formula  symmetry  system  theory  remark  result
Cd3MnS4  P-43m  -  r²SCAN+rVV10 shifted to the HSE06 gap  -  α at 589 nm (direct transitions only) 0.00 per μm; ideal PCE at 0.5 μm absorber thickness (direct transitions only) 14.2 %
KAgMgBr4  P21/m  -  r²SCAN+rVV10  -  volume 29.7 Å^3/atom
Sr3In2P4  Pnnm  La incorporated on the Sr sublattice, Wyck. 2a, frac. coords. 0 0 0, most defect-favoring growth limit  r²SCAN+rVV10 with HSE06 band edges  -  formation energy at the VBM for charge state +1 -0.51 eV; formation energy at the VBM for charge state 0 0.81 eV
MgZn3Se4  P-43m  -  vdW-DF3-opt2  -  volume 23.7 Å^3/atom
K2ThF6  P-62m  holes  r²SCAN with spin–orbit coupling  The holes are so heavy that they may hop rather than move in bands, which the calculation assumes  maximum PF/τ at room temperature 11 ×10¹⁰ W/(m K² s); maximum PF/τ at 600 K 13 ×10¹⁰ W/(m K² s); maximum PF/τ at 900 K 13 ×10¹⁰ W/(m K² s)
baddeleyite-type hafnia  -  Si–F defect pair (Si_Hf–F_i)  PBE0  the host may rearrange around Si_Hf–F_i(0); Si_Hf–F_i can rearrange into a lower defect  transition level ε(0/-1) measured from the VBM 1.74 eV
Ti3Sn  P4/mmm  -  DFT (PBEsol)  -  volume 17.4 Å^3/atom
CdZn3Se4  P-43m  interstitial H  HSE06 hybrid DFT  -  transition level ε(+1/-1) measured from the VBM 1.75 eV; transition level ε(+1/-1) measured down from the CBM 0.34 eV
AgInSTe  I212121  -  MACE-MPA-0+D3(BJ) (machine-learned potential)  -  lowest optical phonon frequency at Γ (imaginary shown as negative) 19.19 1/cm
Sr5Nb5O17  Pnnm  neutral Sr vacancy, site 4g at 0.49 0.09 0, Sr-rich  r2SCAN meta-GGA  -  formation energy before relaxation 4.73 eV; ΔM_net 0.0 μ_B
K2NaYF6  Fm-3m  -  r2SCAN meta-GGA  -  energy above the convex hull 50 meV atom⁻¹; E_coh per atom 4.77 eV atom⁻¹; theoretical density 3.04 g/cc
InTaO  P4/nmm  -  r2SCAN meta-GGA  -  E_f -1.05 eV atom⁻¹
Na4LiCu5O6F2  P21/m  -  r2SCAN meta-GGA  the magnetic order is undecided  largest atom-resolved magnetic moment 0.59 μ_B; magnetisation μ_0M 0.00 T; magnitude of the spin polarisation of the Fermi-level density of states 0.00 %; E(lowest non-FM order) − E(FM) -1 meV per magnetic atom
Nb5B2Sb  I4/mcm  -  r2SCAN meta-GGA  -  ε″ (interband, 0.5 eV) 66; ε″ (interband, 0.75 eV) 51; ε″ (interband, 1 eV) 35; ε″ (interband, 1.25 eV) 31; ε″ (interband, 1.5 eV) 30; ε″ (interband, 2 eV) 22
Nb5Te4(100) grown on CoSi2(110)  -  -  r²SCAN+rVV10  -  ideal work of separation (W_sep) 0.908 J m-2; shortest nearest-neighbor distance across the interface 2.52 Å; contact potential difference Φ(Nb5Te4) − Φ(CoSi2) -0.922 eV
HfV5Mo6  Immm  -  r2SCAN meta-GGA  -  E_f -0.06 eV atom⁻¹
La4NiCo3O12  P-1  temperature: 300 K  r²SCAN+U  -  50% thermal conductivity accumulation frequency at 100 nm grain size 75 1/cm; 90% thermal conductivity accumulation frequency at 100 nm grain size 281 1/cm
MgHfAu2  Fm-3m  -  HSE06 hybrid DFT  without LO-TO splitting  highest-frequency Γ mode without LO–TO splitting 238 1/cm
Mg2Si2AsP3  C2  -  derived from r²SCAN and from AFQMC on cohesion (with the RPA's size correction)  -  cohesive energy density from auxiliary-field quantum Monte Carlo 0.175 eV/Å³
ZrGe2/Ge(111) interface  -  -  r2SCAN meta-GGA  -  interface energy 1.08 J m-2
Ti7WN8  Fm-3m  -  r2SCAN meta-GGA  -  elastic shear modulus 190 GPa; Young's modulus E 473 GPa; Poisson's ratio σ 0.25; theoretical density 6.86 g/cc; hydrostatic bulk modulus 309 GPa; universal anisotropy index A^U 0.26
Ni2Rh5Pt  I4/mmm  -  r2SCAN meta-GGA  -  per-atom electron population of the occupied Ni(3d) states 8.7; band center ε_3d − E_F of occupied Ni states -2.25 eV; per-atom electron population of the occupied Rh(4d) states 8.2; band center ε_4d − E_F of occupied Rh states -2.96 eV; per-atom electron population of the occupied Pt(5d) states 8.9; band center ε_5d − E_F of occupied Pt states -4.10 eV
L12 Fe3Ga  -  uniaxially strained by -0.75% along [111]  PBEsol+DMFT  -  largest long-lived d-shell local moment in the paramagnetic state 1.643 μ_B; largest instantaneous d-electron local moment 2.251 μ_B
CaP2N4  Cc  negative charge carriers (e⁻)  r²SCAN with spin–orbit coupling  -  maximum PF/τ at room temperature 16 ×10¹⁰ W/(m K² s); maximum PF/τ at 600 K 38 ×10¹⁰ W/(m K² s); maximum PF/τ at 900 K 52 ×10¹⁰ W/(m K² s)
La3Ga4  Immm  -  r2SCAN meta-GGA  -  elastic shear modulus 34.1 GPa; Young's modulus E 85.0 GPa; Poisson's ratio σ 0.25; theoretical density 6.27 g/cc; hydrostatic bulk modulus 55.6 GPa; universal anisotropy index A^U 0.64
CaNb2O6(010) grown on BeSe(110)  -  -  r²SCAN+rVV10  -  ideal work of separation (W_sep) 0.96 J m-2; shortest nearest-neighbor distance across the interface 1.59 Å; interfacial dipole shift -1.32 eV
GdH3  P63/mmc  +2% biaxial strain in the (0001) plane, other dimensions held  PBEsol+SOC  -  N(E) within ~0.2 eV of E_F 0.038 states/eV per atom; highest spin magnetic moment among all atomic sites 6.759 μ_B; largest orbital moment magnitude on any atom 0.017 μ_B
Pd4Se(110) on HoNiSb(110)  -  -  r²SCAN+rVV10 with HSE06 band edges  this method failed a lab check: a barrier's change between two metals on one substrate; 4f levels left out  n-type Schottky barrier height 0.30 eV; p-type Schottky barrier height 0.11 eV
Y4NiAg3  P4/mmm  -  r2SCAN meta-GGA  -  volume 22.6 Å^3/atom
Mg2TeSe  P3m1  electrons  r²SCAN with spin–orbit coupling  -  300 K Seebeck coefficient when doped to 1e+18 carriers per cubic centimeter -305 μV K⁻¹; 300 K Seebeck coefficient when doped to 1e+19 carriers per cubic centimeter -130 μV K⁻¹; 300 K Seebeck coefficient when doped to 1e+20 carriers per cubic centimeter -34 μV K⁻¹
Y2Au4AlSi3  P-4m2  -  r2SCAN meta-GGA  -  elastic shear modulus 53.2 GPa; Young's modulus E 140 GPa; Poisson's ratio σ 0.31; theoretical density 9.62 g/cc; hydrostatic bulk modulus 125 GPa; universal anisotropy index A^U 0.07
NaDyNiWO6  P21  -  r²SCAN+U  without LO-TO splitting  highest-frequency Γ mode without LO–TO splitting 860 1/cm